First-principles data

When tetragonal Cu<sub>4</sub>ScSi<sub>2</sub> (space group #136) is calculated with r2SCAN meta-GGA, the plasma energy is 3.9 eV, the root mean square Fermi speed is 0.46 ×10⁶ m/s, the coupling weighted logarithmic mean phonon energy is 19 meV, the coupling weighted root mean square phonon energy is 25 meV, the lambda times mean square phonon energy is 210 meV² and the phonon energy below which half of lambda lies is 20 meV.
We ran HSE06 hybrid DFT on BaAuIn3 (space group I4mm) (-1% biaxial strain in the (110) plane) and found that its volume is 28 Å³/atom.
When tetragonal Cl<sub>4</sub>Cs<sub>2</sub>F<sub>2</sub>Mn (space group #139) is calculated with HSE06 hybrid DFT, the calculated least direct gap is 2.15 eV.
We ran r2SCAN meta-GGA on orthorhombic CuHfS<sub>4</sub>Y (space group #74) (300 K) and found that its lattice thermal conductivity within one 100 nm grain (a) is 1.8 W/(m K), its lattice thermal conductivity within one 100 nm grain (b) is 1.4 W/(m K) and its lattice thermal conductivity within one 100 nm grain (c) is 1.3 W/(m K).
We ran r2SCAN meta-GGA on a configurationally random alloy of CuAl<sub>0.75</sub>Fe<sub>0.25</sub>S<sub>2</sub> (space group #122) and found that its density is 3.66 g/cm³ and its volume above Vegard's law is 0.4 %.
When triclinic C<sub>2</sub>H<sub>14</sub>F<sub>4</sub>N<sub>2</sub>O<sub>2</sub>V (space group #2) is calculated with r2SCAN+U+rVV10, the distance to the next valence band of its spin is 0.00 eV and the distance to the valence top of the other spin is 2.46 eV.
We ran HSE06 hybrid DFT on monoclinic F<sub>13</sub>Mo<sub>2</sub>Na<sub>5</sub> (space group #12) and found that its calculated band gap is 4.0 eV.
When orthorhombic Mg<sub>5</sub>N<sub>4</sub>Zn (space group #59) (600 K) is calculated with r2SCAN meta-GGA, the frequency below which heat is carried (50%) is 80 cm-1 and the frequency below which heat is carried (90%) is 331 cm-1.
When Heusler AlFe<sub>2</sub>Mn (space group #225) is calculated with OFR2, the volume is 11 Å³/atom.
We ran r2SCAN meta-GGA on tetragonal RbSi (space group #142) and found that its field gradient Vzz (Si) is -1.13 ×10²¹ V/m² and its field gradient's asymmetry (Si) is 0.72.
We ran r2SCAN meta-GGA on Pt3AgB (space group P-6m2) and found that its absorption of a small sphere in water (400 to 700 nm) is 19 μm²/μm³ and its absorption of a small sphere in water (700 to 1350 nm) is 4.4 μm²/μm³.
When orthorhombic CdGeSr (space group #62) is calculated with r2SCAN+SOC (remark: The undoped crystal's own electrons and holes change the coefficient by 10 μV/K or more up to 10²⁰ per cm³ at 300 K, up to 10²⁰ at 600 K and up to 10²¹ at 900 K, and the second set's often at heavier doping and lower temperature too. Those values, of which some even have their sign reversed, hang on the overlap, and on giving electrons and holes the same relaxation time. r2SCAN can close a real gap. HSE06 gives these bands no gap), the undoped conductivity over relaxation time (300 K) is 21 ×10¹⁸ per Ω m s, the undoped conductivity over relaxation time (600 K) is 26 ×10¹⁸ per Ω m s and the undoped conductivity over relaxation time (900 K) is 32 ×10¹⁸ per Ω m s.